Calculated properties

Ti2Fe2IrPtAl2 in #115 by r2SCAN => hull distance 1 meV per atom, cohesion energy 5.60 eV per atom, total density of states (TDOS) at EF 0.23 per eV per atom, bare Sommerfeld coefficient 4.32 mJ/(mol K²), volumetric mass density 9.93 g cm⁻³, ΔHf (incl. SOC) -0.762 eV per atom
CuZn4 in #87 by r2SCAN => hull distance 46 meV per atom, cohesion energy 1.98 eV per atom, total density of states (TDOS) at EF 0.26 per eV per atom, bare Sommerfeld coefficient 3.10 mJ/(mol K²), volumetric mass density 8.12 g cm⁻³
InZr5S8 in #8 by r2SCAN => hull distance 55 meV per atom, cohesion energy 5.56 eV per atom, total density of states (TDOS) at EF 0.51 per eV per atom, bare Sommerfeld coefficient 16.8 mJ/(mol K²), volumetric mass density 4.40 g cm⁻³
CaRuB in #187 by r2SCAN => hull distance 82 meV per atom, cohesion energy 5.14 eV per atom, total density of states (TDOS) at EF 0.31 per eV per atom, bare Sommerfeld coefficient 2.22 mJ/(mol K²), volumetric mass density 5.12 g cm⁻³